Computed values

formula; space group; system; method; remark; result
Cu2Zn3; P-3m1; -; r²SCAN; -; "width of hyperbolic range 0.00 eV; mean interband ε2 from 800 to 2500 nm 16"
orthorhombic AgRbSe4; No. 19; Br_Se defect, on the 4a site, fractional coordinates 0.19, 0.86, 0.1; HSE06; -; "transition level above valence band (+1/0) 0.62 eV; transition level below conduction band (+1/0) 1.33 eV; transition level above valence band (0/-1) 0.98 eV; transition level below conduction band (0/-1) 0.97 eV"
tetragonal ZnAgCuGeS4; No. 82; -; HSE06; -; formation energy -0.52 eV/atom
orthorhombic Ag4PoSe; No. 38; -; HSE06; -; calculated band gap 0.07 eV
Cs4P2Se9; C2/c; (10-2) surface; r²SCAN+rVV10; -; surface energy 0.27 J/m2
monoclinic C12H14Cl2; No. 14; -; r²SCAN+rVV10; -; bulk modulus 13 GPa
(101) tetragonal Cu2LaP2 surface; No. 139; film thickness 11.0 Å; EV93; -; density of states within about 0.2 eV of the Fermi level 0.338 states/eV per atom
Co3OF5; P-1; -; r²SCAN+U; -; "field gradient Vzz (O) -3.54 ×10²¹ V/m²; field gradient's asymmetry (O) 0.31; quadrupole coupling size (O) 2.19 MHz; highest NQR line (O) 0.645 MHz"
orthorhombic Ti2CaO4; No. 63; neutral Vac_Ca defect, Ca-rich growth conditions; r²SCAN+U; -; formation energy 3.57 eV
Hg2Sn3S8; C2/m; -; HSE06; -; "calculated least direct gap 1.63 eV; calculated band gap with spin-orbit coupling 1.50 eV; calculated least direct gap with spin-orbit coupling 1.62 eV"
monoclinic VTiNaN3; No. 7; double counting: fixed, bands: r2scan, kelvin: 600; r²SCAN+DMFT at 600 K with a fixed double counting, paramagnetic; -; "paramagnet's gap by DMFT 0.0 eV; paramagnet's largest lasting local moment along one axis by DMFT 0.50 μB; largest instantaneous local moment along one axis by DMFT 1.67 μB"
monoclinic Ti8N2H; No. 12; -; r²SCAN with the coupling to phonons; -; Sommerfeld coefficient γ in r2SCAN 23.49 mJ/(mol K²)
Ca2Pd3Ga4Al; P-4m2; -; r²SCAN; -; formation energy -0.68 eV/atom
rock-salt HoN(100) on a trigonal ZrSe2(0001) substrate; -; -; r²SCAN+rVV10 with HSE06 band edges; 4f levels left out; "valence offset (film less substrate) 0.69 eV; conduction offset (film less substrate) 0.68 eV"
monoclinic Ta2Zn3O8; No. 15; Ca_Zn defect (site 2 of 2), 1 in every 6 substituted; HSE06; -; "lattice constant a 8.931 Å; lattice constant b 8.620 Å; lattice constant c 9.468 Å; mean distance from the doped site to its 4 nearest neighbours 2.239 Å; change in volume per atom 1.780 %"
orthorhombic InCa3P3; No. 62; Vac_P defect, 4c position, (x, y, z) = (0.25, 0.25, 0.63); HSE06; further charges may be stable; "transition level above valence band (+3/+1) 0.20 eV; transition level below conduction band (+3/+1) 1.47 eV; transition level above valence band (+1/0) 1.66 eV; transition level below conduction band (+1/0) 0.01 eV"
orthorhombic PaPtRbSe3; No. 63; -; r²SCAN+rVV10; -; "mean Bader basin volume (Rb) 26.4 Å³; mean Bader basin volume (Pt) 22.9 Å³; mean Bader basin volume (Pa) 19.5 Å³; mean Bader basin volume (Se) 30.3 Å³"
tetragonal Au2VNb2; No. 139; -; MACE-MPA-0 (machine-learned potential); -; lowest optical phonon at the zone centre (negative if imaginary) 80.70 cm⁻¹
Sr2Si5N8; Pmn21; (010) surface, ending in Si over 2 N, from the bulk band edges; HSE06; -; surface electron affinity 0.36 eV
GaN/a-Hf0.8Ba0.2O1.8 interface; -; -; r²SCAN; a learned potential made the glass; "insulator density 7.85 g/cm³; insulator's optical permittivity 3.74"
orthorhombic Ag2GeTe3; No. 36; n-type carriers; HSE06+SOC; -; "Seebeck coefficient at 300 K (doping 1e+18 per cm³) -195 μV/K; Seebeck coefficient at 300 K (doping 1e+19 per cm³) -99 μV/K; Seebeck coefficient at 300 K (doping 1e+20 per cm³) -99 μV/K; Seebeck coefficient at 300 K (doping 1e+21 per cm³) -39 μV/K"
orthorhombic AlLi2; No. 65; -; r²SCAN; -; volume 16.4 Å³/atom
rhombohedral Cu3IrCa2; No. 166; -; r²SCAN; -; resistivity times mean free path along worst axis 20.6 ×10⁻¹⁶ Ω m²
AgSiP; R3m; -; r²SCAN; -; mean longitudinal polar phonon 31 meV
P4/mmm FePt(101) on P-3m1 CaMg2Bi2(0001); -; -; r²SCAN+rVV10; -; "shortest distance across 2.60 Å; interface dipole 1.72 eV"
cubic CrCo3Se4; No. 215; -; r²SCAN+U and HSE06; -; "largest shear thickness coupling k2 9.6 %; largest clamped film e31f 0.62 C/m²; largest harvesting figure 2.9 GPa"
orthorhombic GaSbO4; No. 65; n-type carriers; HSE06+SOC; -; "Seebeck coefficient at 900 K (doping 1e+18 per cm³) -462 μV/K; Seebeck coefficient at 900 K (doping 1e+19 per cm³) -268 μV/K; Seebeck coefficient at 900 K (doping 1e+20 per cm³) -104 μV/K"
triclinic W14Na5O44; No. 2; -; r²SCAN+U; -; volume 13.5 Å³/atom
tetragonal Ga3Os; No. 136; C_Ga defect, 4c position, (x, y, z) = (0, 0.5, 0); r²SCAN with HSE06 band edges; -; "transition level above valence band (+1/0) 1.14 eV; transition level below conduction band (+1/0) 0.01 eV"
tetragonal Al2CuSc3; No. 123; -; r²SCAN; -; bulk modulus 86 GPa
RuIn2; P4/mmm; -; r²SCAN; -; states at the Fermi level 0.42 per eV per atom
rhombohedral Np3LaRb4Se8; No. 166; -; r²SCAN+rVV10; -; "nearest neighbours (Np–Se) 2.97 Å; nearest neighbours (La–Se) 3.01 Å; nearest neighbours (Rb–Se) 3.41 Å"